SrAl2Si2 (P-3m1) | GGA-PBEsol | cell volume V: 110.8 Å³ | number of formula units Z: 1
Pt₃Cd₃AlAs (Pmm2) | SevenNet-0 (machine-learned potential) | cell volume: 144.8 Å³ | number of atoms in the cell: 8
PdAuSn2 (P-3m1) | r²SCAN | cell volume (4 atoms): 85.24 Å³ | volume per atom: 21.31 Å³
Nb₄TiMo (P3̄m1) | HSE | conventional cell volume (Z = 1): 102.9 Å³ | volume per atom: 17.15 Å³
CoMn₃ (P4/nmm) | HSE (remark: doubtful: the cell isn't fully relaxed) | conventional cell volume (Z = 2): 130.0 Å³
SiPN₃ (P2₁) | HSE | unit-cell volume (Z = 2): 112.0 Å³
W (Im-3m) | GGA-PBE | cell volume (2 atoms): 32.27 Å³
In3AlBi4 (P-43m) | r²SCAN | conventional cell volume: 295.1 Å³ | number of atoms in the cell: 8
KTb(CO₃)₂ (C2/c) | r²SCAN | volume of the unit cell (Z = 4): 523.6 Å³
Ba2VS4 (P21/m) | r²SCAN | unit-cell volume: 388.1 Å³ | number of atoms in the cell: 14
WSnTe4 (P1) | optB88-vdW | unit cell volume (6 atoms): 184.2 Å³ | volume per atom: 30.70 Å³
BaRh₂In (R3̄m) | r²SCAN | volume of the unit cell (hexagonal axes): 310.8 Å³ | number of atoms in the cell: 12 | volume per atom: 25.90 Å³
LaHfNbO₅ (P4₂/m) | r²SCAN | cell volume V (32 atoms): 431.7 Å³
In₅Ga₃P₈ (C2/m) | r²SCAN | volume of the unit cell: 616.2 Å³ | number of atoms in the cell: 32 | volume per atom: 19.26 Å³
TaRh₂Ga (P4/mmm) | GGA-PBEsol | unit cell volume: 57.41 Å³ | number of formula units Z: 1
BaSrRh₂Co₂As₄ (C222) | r²SCAN | volume of the conventional unit cell: 395.2 Å³ | number of formula units Z: 2
Sr₂B₂CrO₇ (P4̄2₁m) | PBE+U | cell volume: 289.7 Å³ | number of formula units Z: 2
MgHg₂SSe₂ (Cmc2₁) | r²SCAN | cell volume: 651.7 Å³ | number of atoms in the cell: 24
NiCuAl (P3m1) | LDA | cell volume V: 35.10 Å³ | number of atoms in the cell: 3
Cu₂SiSe₃ (Imm2) | PET-MAD-S 1.6 (machine-learned potential) | unit cell volume: 248.6 Å³ | number of formula units Z: 2
δ-NbN | revPBE | unit cell volume (8 atoms): 86.99 Å³
Ca2As (Fm-3m) | PBE+D3 | cell volume V (Z = 4): 335.4 Å³
Ca₂NiRh₃Sb₄ (P4̄m2) | r²SCAN | conventional cell volume: 211.0 Å³ | number of atoms in the cell: 10
InGa₄Sb₅ (R3m) | GGA-PBEsol | unit cell volume (hexagonal axes): 893.0 Å³ | number of atoms in the cell: 30
K₃Na₃AsP₂H₃ (R3) | r²SCAN | unit-cell volume (hexagonal axes, Z = 3): 843.9 Å³
LiNpVO6 (P-1) | r2SCAN+U | unit cell volume: 260.1 Å³ | number of formula units Z: 2
HfZrTi₂O₈ (C222) | r²SCAN | unit cell volume: 306.7 Å³ | number of formula units Z: 2 | volume per atom: 12.78 Å³
tetragonal InTe (I4/mcm) | LDA | unit cell volume: 473.4 Å³ | number of formula units Z: 8
Fe3VO6 (Pna21) | HSE | volume of the conventional unit cell: 423.6 Å³ | number of formula units Z: 4 | volume per atom: 10.59 Å³
Mg₆TiO₈ (Fm3̄m) | r2SCAN+D3(BJ) | volume of the unit cell: 590.0 Å³ | number of atoms in the cell: 60
PbCu4(AsO4)3 (P-1) | r²SCAN | unit-cell volume (40 atoms): 498.4 Å³ | volume per atom: 12.46 Å³
CrFeHfSn₂ (P2₁/c) | GGA-PBE | unit cell volume: 360.8 Å³ | number of atoms in the cell: 20 | volume per atom: 18.04 Å³